{"formula": "Bi2AgPd9", "sg": "#123", "case": "pressure: 2 GPa", "xc": "r²SCAN", "DOS within ~0.4 eV of EF [states/eV per atom]": 0.594}
{"formula": "Pm2LaCs3Te6", "sg": "#12", "xc": "HSE", "remark": "4f levels left out", "calculated Eg (direct) [eV]": 2.47, "calculated E_gap with SO coupling [eV]": 1.71, "calculated minimum vertical band gap in the presence of SOC [eV]": 2.35}
{"formula": "rhombohedral DyOF", "case": "at T = 300 K", "xc": "r²SCAN", "κL,a [W/m-K]": 7.8, "κ_lat (b axis) [W/m-K]": 7.8, "LTC along the c-axis [W/m-K]": 5.2}
{"formula": "SiO2", "sg": "#227", "case": "free holes", "xc": "HSE06+SOC", "300 K Seebeck coefficient when doped to 1e+18 carriers per cubic centimeter [μV K⁻¹]": 757, "300 K Seebeck coefficient when doped to 1e+19 carriers per cubic centimeter [μV K⁻¹]": 559, "300 K Seebeck coefficient when doped to 1e+20 carriers per cubic centimeter [μV K⁻¹]": 360, "300 K Seebeck coefficient when doped to 1e+21 carriers per cubic centimeter [μV K⁻¹]": 163}
{"formula": "olivine-type Mg2SiS4", "sg": "#62", "xc": "r²SCAN", "mean atomic volume [Å^3/atom]": 20}
{"formula": "CuCr5", "sg": "#10", "xc": "r2SCAN+rVV10", "mean atomic volume [Å^3/atom]": 11}
{"formula": "tetragonal Ba2Nb5O9(001)/cubic TbHg(100) stack", "xc": "r2SCAN+rVV10", "work of separation [J/m²]": 2.76, "minimum distance across the interface d_min [Å]": 2.35, "work function difference (film minus the substrate) [eV]": -0.42}
{"formula": "B2PSb", "sg": "#122", "xc": "RPA@r2SCAN", "formation energy from the elements [eV atom⁻¹]": -0.1}
{"formula": "MgSbS2Br", "sg": "#12", "xc": "PET-OMat-S (machine-learned potential)", "lowest optical phonon frequency at Γ (imaginary shown as negative) [cm^-1]": 40.27}
{"formula": "IrSc3Si3", "sg": "#12", "xc": "r²SCAN", "interband contribution to ε2 at 3 eV": 15, "interband contribution to ε2 at 5 eV": 10}
{"formula": "SnCa7N6", "sg": "#72", "xc": "r2SCAN+SOC", "energy separation of the spin-split valence bands [meV]": 0.00, "valence-band spin-splitting constant [eV Å]": 0.00, "energy separation of the spin-split conduction bands [meV]": 0.00, "spin-splitting strength α in the conduction band [eV Å]": 0.00}
{"formula": "wurtzite ZnO", "sg": "P63mc", "case": "Ag on Zn's site next to Li on Zn's site", "xc": "r²SCAN", "transition level ε(0/-) measured from the VBM [eV]": 0.17, "transition level ε(-/2-) measured from the VBM [eV]": 1.04}
{"formula": "Os4Si3Ge", "sg": "#146", "xc": "GGA-PBEsol", "formation energy from the elements [eV atom⁻¹]": -0.3}
{"formula": "Co2Si on c-BN(110)", "xc": "r2SCAN with HSE06 band edges", "remark": "this method failed its lab check", "barrier height ΦBn [eV]": 2.93, "barrier height ΦBp [eV]": 2.85}
{"formula": "Au2NiRhO4", "sg": "R-3m", "case": "2 + 2 superlattice", "xc": "PBEsol+DMFT", "maximum long-time d-shell magnetic moment in the paramagnetic phase [Bohr magnetons]": 1.756, "largest instantaneous d-shell magnetic moment [Bohr magnetons]": 1.827}
{"formula": "Cu2La2O2TeSe", "sg": "#99", "xc": "r²SCAN", "remark": "has imaginary modes", "most negative vibrational frequency of the lattice [cm^-1]": -12, "phonon cutoff frequency [cm^-1]": 526, "highest zone-centre LO frequency [cm^-1]": 526}
{"formula": "RhRu3La2Ge4", "sg": "#115", "xc": "r²SCAN", "NN Ru–Ge separation [Å]": 2.43, "NN Rh–Ge separation [Å]": 2.45, "NN La–Ru separation [Å]": 3.31}
{"formula": "BaHOCl", "sg": "P63mc", "xc": "r2SCAN+D3(BJ)", "harmonic average of the effective mass of holes over crystal directions [m₀]": 4.004}
{"formula": "Ni9CoHf2", "sg": "#123", "xc": "r²SCAN", "magnetization M [μB/atom]": 0.4}
{"formula": "Au3Ni5Co2Fe2", "sg": "#8", "xc": "EAM (force field)", "mean atomic volume [Å^3/atom]": 13}
{"formula": "C16H15", "sg": "#2", "case": "pressure: 1 GPa", "xc": "rVV10", "remark": "doubtful: the cell isn't fully relaxed", "mean atomic volume [Å^3/atom]": 8}
{"formula": "Bi2AgNi", "sg": "#164", "xc": "r²SCAN", "DOS(EF) [per eV per atom]": 0.36}
{"formula": "Co3B", "sg": "#63", "xc": "r²SCAN", "Co 3d partial density of states at the Fermi level per eV per Co atom": 0.94, "B 2p partial density of states at the Fermi level per eV per B atom": 0.16}
{"formula": "Zn4Te3Se", "sg": "#215", "case": "antisite Se on the Zn sublattice", "xc": "HSE", "transition level ε(+/0) measured from the VBM [eV]": 0.22, "transition level ε(0/2-) measured from the VBM [eV]": 1.55, "transition level ε(0/2-) measured down from the CBM [eV]": 0.53}
{"formula": "AlZnPSe", "sg": "#31", "xc": "r2SCAN+rVV10", "mean atomic volume [Å^3/atom]": 21}
{"formula": "(311)-oriented face-centered cubic Ag surface", "case": "4.9-Å-thick slab", "xc": "EAM (force field)", "surface energy γ [J/m²]": 0.8, "measured": "Ag (Fm-3m): mean surface energy = 1.14 J/m² (crystal-vapour)"}
{"formula": "VLu2O5", "sg": "#82", "xc": "r2SCAN+U", "max. atomic moment [Bohr magnetons]": 0.78, "volume magnetization μ0M [T]": 0.12, "energy of the lowest non-ferromagnetic order relative to the ferromagnetic state [meV per magnetic atom]": 4}
{"formula": "Pt2S3Se", "sg": "#8", "xc": "r2SCAN-L", "remark": "doubtful: it includes the strain energy of another functional's geometry", "formation energy from the elements [eV atom⁻¹]": -0.4}
{"formula": "NiFe2Si", "sg": "#139", "xc": "r²SCAN", "unscreened Drude plasma frequency ħω_p [eV]": 5.69, "lowest principal unscreened plasma frequency [eV]": 5.48, "lowest bulk plasmon energy [eV]": 19.79, "quasi-static Q_LSPR (−ε1/ε2) at 633 nm": 0.25, "solar absorptance of an opaque sample [%]": 39, "luminous transmittance of a 10 nm thick film [%]": 23}
{"formula": "BaCaZr8(PO4)12", "sg": "P-1", "xc": "r²SCAN", "NN P–O separation [Å]": 1.52, "NN Zr–O separation [Å]": 2.01, "NN Ca–O separation [Å]": 2.45, "NN Ba–O separation [Å]": 2.71}
{"formula": "Zn3Pd7", "sg": "#12", "xc": "r²SCAN", "stiffness matrix element C44 [GPa]": 51.0, "stiffness matrix element C55 [GPa]": 35.4, "stiffness matrix element C66 [GPa]": 59.7, "stiffness matrix element C15 [GPa]": 21.0, "stiffness matrix element C25 [GPa]": 7.9, "stiffness matrix element C35 [GPa]": -24.7}
{"formula": "SrCd3(CO3)4", "sg": "R32", "xc": "r²SCAN", "mn* parallel to the (001) plane [m₀]": 0.53, "electron effective mass along [001] [m₀]": 1.6}